| Formula | Space group | System | Method | Remark | Result | expt. |
|---|---|---|---|---|---|---|
| C13H14ClN5 | P-1 | - | r2SCAN+rVV10 shifted to the HSE06 gap | - | long-wavelength refractive index 1.81; high-frequency dielectric constant 3.29; RI at 589 nm 1.86; zero-frequency electronic birefringence Δn(0) 0.473; birefringence at 589 nm 0.536; Abbe coefficient 21 | - |
| In3Se | R-3m | - | r2SCAN+rVV10 | - | width of the energy range where the principal components of Re ε differ in sign 0.00 eV; ⟨ε_2^inter⟩ (800–2500 nm) 32 | - |
| ZrSeHI | - | sheet | HSE06+D3 | doubtful | E_vac − E_CBM 2.3 eV | - |
| Sr(IO3)2·H2O | P2_1/c | (210) face | r2SCAN | - | surface energy 0.4 J/m^2 | - |
| SrY2H8 | Immm | - | r2SCAN | - | a-axis electron effective mass 0.59 m_e; electron m* (∥ c) 1.6 m_e; effective mass of electrons along the crystallographic b axis 2.0 m_e | - |
| Y2TaS5 | R-3m | - | r2SCAN+rVV10 | the magnetic order is undecided | net magnetization 0.1 Bohr magnetons per atom | - |
| Sr2Lu2O5 | P4/mmm | - | MS2 | - | effective mass of electrons 0.37 m_e | - |
| La3Mg3Ir | Fd-3m | - | r2SCAN | - | La 5d PDOS at E_F (states/eV/La atom) 1.19; La 4f PDOS at E_F (states/eV/La atom) 0.099; Ir 5d PDOS at E_F (states/eV/Ir atom) 0.15 | - |
| La3AuSiS7 | P6_3 | - | r2SCAN | signs depend on the cell's orientation | piezoelectric stress coefficient e14 0.09 C m⁻²; piezoelectric stress coefficient e15 0.23 C m⁻²; piezoelectric stress coefficient e31 0.39 C m⁻²; piezoelectric stress coefficient e33 -0.36 C m⁻² | - |
| Ag2Cr2PS6 | C2/m | - | r2SCAN | - | phosphorus electric field gradient (V_zz) -1.08 ×10²¹ V/m²; η of the EFG at P 0.20 | - |
| Ti2Ag3 | P4/nmm | - | LDA | - | net magnetization 0.1 Bohr magnetons per atom | - |
| Sb2O2(SO4) | P2_12_12 | - | r2SCAN+rVV10 | - | phonon contribution to the Helmholtz free energy (T = 50 K) 79 meV/atom; phonon contribution to the Helmholtz free energy (T = 100 K) 76 meV/atom; phonon contribution to the Helmholtz free energy (T = 200 K) 64 meV/atom; phonon contribution to the Helmholtz free energy (T = 298 K) 46 meV/atom; phonon contribution to the Helmholtz free energy (T = 600 K) -45 meV/atom; phonon contribution to the Helmholtz free energy (T = 1000 K) -218 meV/atom | - |
| Nb2P4O15 | P2_1 | V_O center, crystallographic site 2a located at 0.48, 0.77, 0.72 | r2SCAN with HSE06 band edges | further charges may be stable | E_ZPL (hole capture, initial charge +1) 3.15 eV; reorganization energy for hole capture by the q = +1 defect 1.05 eV; mean phonon energy of the q → q + 1 hole-capture transition with q = +1 114 meV; classical energy barrier for hole capture by multiphonon emission at charge +1 1.06 eV; emission peak energy for radiative hole capture in charge state +1 2.11 eV; luminescence band width at 300 K for capture of a hole by the defect with charge +1 0.82 eV | - |
| Ca2Ga2Se2S3 | P-3m1 | - | HSE06+D3 | - | net magnetization 0.0 Bohr magnetons per atom | - |
| ScPd7As2 | I4/mmm | - | r2SCAN | - | Sc 3d PDOS at E_F (states/eV/Sc atom) 0.19; Pd 4d PDOS at E_F (states/eV/Pd atom) 0.29; As 4s PDOS at E_F (states/eV/As atom) 0.048; As 4p PDOS at E_F (states/eV/As atom) 0.54 | - |
| TiV2CrN4 | Imma | Imma order with 62% unlike pairs | PBEsol | doubtful | crystallographic density D_x 6.169 g/cm^3; mean NN distance 2.048 Å; unit cell dimension a 5.818 Å; lattice parameter b 8.212 Å; c lattice constant 5.809 Å | - |
| gamma-Co2Zn11 | - | (110) face | r2SCAN | - | electron work function 4.5 eV | - |
| barium cuprate (BaCuO2) | P3_121 | (10-10) face, 16.3 Å thin film | OFR2 | doubtful: it includes the strain energy of another functional's geometry | surface energy 0.7 J/m^2 | - |
| SrCaAuSb | F-43m | - | r2SCAN+rVV10 | - | E_above_hull 47 meV/atom; energy of cohesion 3.71 eV per atom; crystallographic density D_x 6.63 g/cm^3; ΔE_f with SOC -1.001 eV per atom | - |
| rhombohedral aluminium carbide | R-3m | - | RPA@r2SCAN | - | E_f -0.3 eV per atom | formation enthalpy = -209 kJ/mol (298 K) |
| zirconium oxide (ZrO2) | P4_2/nmc | Gd_Zr center | HSE06 | 4f levels left out | (+/-) thermodynamic transition level above the valence band edge 1.22 eV; (+/-) thermodynamic transition level below the conduction band edge 4.50 eV | - |
| NaIn2VCl6 | Pnnm | - | r2SCAN+U+rVV10 | - | average volume of sodium atoms by Bader partitioning 8.3 Å^3; average volume of indium atoms by Bader partitioning 31.3 Å^3; average volume of vanadium atoms by Bader partitioning 9.1 Å^3; average volume of chlorine atoms by Bader partitioning 29.1 Å^3 | - |
| C9H12ClN | P-1 | - | r2SCAN+rVV10 | - | 2p-projected electron count per C site in the occupied bands 2.9; normalized first moment of the occupied C 2p projected density of states about the VBM -4.83 eV; 1s-projected electron count per H site in the occupied bands 0.7; normalized first moment of the occupied H 1s projected density of states about the VBM -5.39 eV; 2p-projected electron count per N site in the occupied bands 3.0; normalized first moment of the occupied N 2p projected density of states about the VBM -6.39 eV | - |
| GdI3·9H2O | Pmmn | - | r2SCAN+rVV10 | - | electron DOS mass m_de 23 m_e; effective density of states for electrons at T = 300 K 2.8e+21 per cm³; gap to the next-higher conduction band in the same spin channel 0.00 eV; energy offset to the CBM of the other spin channel 0.67 eV; m_h 5.6 m_e; m_h* (DOS) 7.4 m_e | - |